Simulation summary

| Compound | Space group | Functional | Remark | Result |
|---|---|---|---|---|
| Cu2KPSe4 | I222 | GGA-PBEsol | - | unit cell volume 384.8 Å³; number of formula units Z 2; volume per atom 24.05 Å³ |
| WCuAgTi | P4mm | GGA-PBEsol | - | unit cell volume 59.58 Å³; number of formula units Z 1 |
| HgAgF8 | Imm2 | GGA-PBE | - | unit cell volume 383.6 Å³; number of formula units Z 2 |
| ZrSe3 (zirconium triselenide) | P2_1/m | HSE06+D3 | - | unit cell volume (Z = 2) 193.7 Å³ |
| W3Nb6La2NaTe3O36 | P-3m1 | GGA-PBEsol | - | unit cell volume 698.7 Å³; number of formula units Z 1 |
| FeCa6N5 | P6_3/mcm | r²SCAN | - | volume of the conventional unit cell 407.0 Å³; number of atoms in the cell 24 |
| Bi4CoFe3O12 | P1 | r²SCAN+U | - | unit cell volume (20 atoms) 269.6 Å³ |
| BaSbTe2F | P4/mmm | LDA | - | volume of the unit cell (5 atoms) 148.9 Å³ |
| RhCuRb2Cl6 | Fm-3m | r²SCAN | - | volume of the unit cell (40 atoms) 928.8 Å³ |
| PdK2H4 | I4/mmm | GGA-PBEsol | - | volume of the conventional unit cell 254.6 Å³; number of atoms in the cell 14 |
| LiCoO4 | Cmmm | MACE-MPA-0 (machine-learned potential) | doubtful: it relaxed to a cell whose proportions differ from the given one's by over 8% | conventional cell volume 126.1 Å³; number of formula units Z 2 |
| BeMgSi2As4 | I-4 | LDA | - | volume of the conventional unit cell (Z = 2) 330.5 Å³ |
| K2AuP | Cmcm | WC | - | cell volume V 438.6 Å³; number of formula units Z 4; volume per atom 27.41 Å³ |
| Pb2Cs2Cl3IBr2 | Pmm2 | GGA-PBEsol | - | unit cell volume 393.0 Å³; number of atoms in the cell 10 |
| 51R-SiC | R3m | PET-MAD-S 1.6 (machine-learned potential) | - | cell volume (hexagonal axes) 1056 Å³; number of atoms in the cell 102; volume per atom 10.35 Å³ |
| InHgAgSe3 | C222_1 | r²SCAN+rVV10 | - | cell volume V 656.4 Å³; number of formula units Z 4 |
| α-cristobalite germanium dioxide | - | PET-OMAD-S+D3(BJ) (machine-learned potential) | - | volume of the unit cell 166.9 Å³; number of formula units Z 4 |
| ilmenite lithium niobate | - | HSE | - | unit-cell volume (hexagonal axes, 30 atoms) 334.5 Å³ |
| Ir2MoTa | Cmmm | PET-OMAD-S (machine-learned potential) | - | volume of the conventional unit cell (8 atoms) 120.3 Å³ |
| Pt3Ge | I4/mcm | GGA-PBEsol | - | cell volume 240.5 Å³; number of atoms in the cell 16; volume per atom 15.03 Å³ |
| Mg2SiO4 | Fd-3m | r²SCAN | - | unit-cell volume (56 atoms) 524.2 Å³; volume per atom 9.360 Å³ |
| NbTaSi2 | P-6m2 | r²SCAN | - | unit-cell volume 82.96 Å³; number of formula units Z 1; volume per atom 20.74 Å³ |
| LiNbO3-type manganese metastannate | - | r²SCAN | - | cell volume V (hexagonal axes) 351.9 Å³; number of atoms in the cell 30 |
| Ga3P2As | C2/m | r²SCAN | - | conventional cell volume 509.8 Å³; number of formula units Z 4 |
| AlTiBi2O6 | R3 | SevenNet-l3i5 (machine-learned potential) | - | cell volume (hexagonal axes) 357.4 Å³; number of atoms in the cell 30 |
| SnGe3SeS2Te | Pm | r²SCAN+rVV10 | - | unit-cell volume (8 atoms) 198.3 Å³ |
| Sc2RuIr | Fm-3m | vdW-DF3-opt1 | - | volume of the unit cell (16 atoms) 257.6 Å³ |
| Zn3Se2Te | I-4m2 | LAK | - | volume of the unit cell (Z = 2) 310.4 Å³ |
| PtNiGd2Cd2Ge4 | C222 | GGA-PBEsol | - | cell volume V (Z = 2) 372.2 Å³ |
| K8SnSi3O12 | Pm | r²SCAN | doubtful | conventional cell volume (24 atoms) 357.8 Å³ |
| Na2RbP | Fm-3m | HSE | - | unit-cell volume 397.4 Å³; number of atoms in the cell 16 |
| Ni3Pt2CoFe2 | Pmmm | SevenNet-0 (machine-learned potential) | - | unit cell volume 99.62 Å³; number of formula units Z 1; volume per atom 12.45 Å³ |